DFT results

[PET-OMAD-S (machine-learned potential)] Ti2TaSb [P4/mmm]: min. optical phonon freq. at Γ (imag. as negative) = 122.8 cm^-1, mean linear thermal expansivity at 300 K = 9.914 ppm/°C, α⊥c(300 K) = 7.729 ppm/°C, linear thermal expansion coefficient parallel to the c axis at 300 K = 14.28 ppm/°C, Grüneisen γ(300 K) = 1.732, heat capacity at constant pressure (300 K) = 95.60 J/(mol K)
[PBEsol+DMFT] cubic MgNi₇ [Fm3̄m], -0.5% biaxial strain parallel to (001): Sommerfeld constant = 104.64 mJ/(mol K²)
[PBEsol+DMFT] monoclinic TiSSe [P2₁/m]: Sommerfeld constant = 0.918 mJ/(mol K²)
[r2SCAN+rVV10] monoclinic Bi₂SnCa₄ [C2/m]: convex hull distance ΔE_hull = 117 meV per atom, cohesive energy per atom = 3.35 eV per atom, density of states at the Fermi energy = 0.002 per eV per atom, bare electronic specific heat coefficient γ = 0.028 mJ/(mol K²), mass per unit volume = 5.04 g/cm³, formation energy E_f calculated with spin–orbit coupling (SOC) = -0.840 eV per atom
[PBEsol+DMFT] Ni5Si [P-62m], (10-10) surface, 3.7 Å film: Sommerfeld constant = 98.94 mJ/(mol K²)
[r2SCAN] trigonal Cu₂YP₂ [P3̄m1]: convex hull distance ΔE_hull = 0.0 meV per atom, cohesive energy per atom = 4.57 eV per atom, density of states at the Fermi energy = 0.46 per eV per atom, bare electronic specific heat coefficient γ = 5.45 mJ/(mol K²), mass per unit volume = 5.49 g/cm³
[r2SCAN] tetragonal Au₄IrSc₅ [P4/mmm]: convex hull distance ΔE_hull = 15 meV per atom, cohesive energy per atom = 4.99 eV per atom, density of states at the Fermi energy = 0.60 per eV per atom, bare electronic specific heat coefficient γ = 14.2 mJ/(mol K²), mass per unit volume = 10.65 g/cm³, formation energy E_f calculated with spin–orbit coupling (SOC) = -0.921 eV per atom
[r2SCAN] cubic FeMnNbGe [F4̄3m]: convex hull distance ΔE_hull = 267 meV per atom, cohesive energy per atom = 4.61 eV per atom, density of states at the Fermi energy = 0.38 per eV per atom, bare electronic specific heat coefficient γ = 3.56 mJ/(mol K²), mass per unit volume = 8.40 g/cm³
[r2SCAN+rVV10] BiO(IO3) [Pca21]: heat capacity at constant volume (50 K) = 31.8 J/(mol K), heat capacity at constant volume (100 K) = 63.6 J/(mol K), heat capacity at constant volume (200 K) = 102.0 J/(mol K), heat capacity at constant volume (298 K) = 121.2 J/(mol K), heat capacity at constant volume (600 K) = 140.4 J/(mol K), heat capacity at constant volume (1000 K) = 146.4 J/(mol K)
[PBEsol+DMFT] Ti4PtLi [P4/mmm], -2.4% biaxial strain in the (110) plane: Sommerfeld constant = 9.054 mJ/(mol K²)
[r2SCAN] monoclinic MgLi₂SiO₄ [P2₁/c]: phonon entropy Sph(50 K) = 3.2 J/(mol K), phonon entropy Sph(100 K) = 17.6 J/(mol K), phonon entropy Sph(200 K) = 62.4 J/(mol K), phonon entropy Sph(298 K) = 108.0 J/(mol K), phonon entropy Sph(600 K) = 217.6 J/(mol K), phonon entropy Sph(1000 K) = 312.0 J/(mol K)
[r2SCAN] orthorhombic Ni₅Ge [Cmmm]: convex hull distance ΔE_hull = 35 meV per atom, cohesive energy per atom = 4.65 eV per atom, density of states at the Fermi energy = 0.83 per eV per atom, bare electronic specific heat coefficient γ = 11.70 mJ/(mol K²), mass per unit volume = 9.31 g/cm³
[r2SCAN] orthorhombic IrNb₆Ta [Cmmm]: convex hull distance ΔE_hull = 29 meV per atom, cohesive energy per atom = 6.94 eV per atom, density of states at the Fermi energy = 0.79 per eV per atom, bare electronic specific heat coefficient γ = 14.96 mJ/(mol K²), mass per unit volume = 11.14 g/cm³, formation energy E_f calculated with spin–orbit coupling (SOC) = -0.232 eV per atom
[r2SCAN] tetragonal Fe₄ZrP₂ [P4₂/mnm]: convex hull distance ΔE_hull = 0.0 meV per atom, cohesive energy per atom = 5.06 eV per atom, density of states at the Fermi energy = 0.54 per eV per atom, bare electronic specific heat coefficient γ = 8.96 mJ/(mol K²), mass per unit volume = 6.96 g/cm³
[PBEsol+DMFT] trigonal AlNiCo₈Nb₂ [P3m1]: Sommerfeld constant = 74.64 mJ/(mol K²)
[first-order quasi-harmonic phonons in HSE06 (with r2SCAN's k-mesh correction)] beta-Y2Si2O7 [C2/m]: coefficient of linear thermal expansion αL at 300 K, averaged over directions (HSE06 hybrid functional) = 2.1 ppm/°C, HSE06 average coefficient of linear thermal expansion between 300 and 1000 K = 3.3 ppm/°C, HSE06-calculated mean Grüneisen constant at 300 K = 0.42, rate of pressure rise with temperature at constant volume (HSE06, 300 K) = 0.91 MPa/K, HSE06 bulk modulus (Reuss average) at 300 K = 144.7 GPa, isobaric molar heat capacity at 300 K using the HSE06 hybrid functional = 188 J/(mol K) [lab value: linear thermal expansion coefficient 3.88 10⁻⁶/K (β, ceramic, 298 to 1373 K); Y2Si2O7 (γ, P21/c): bulk modulus 112 GPa (ceramic)]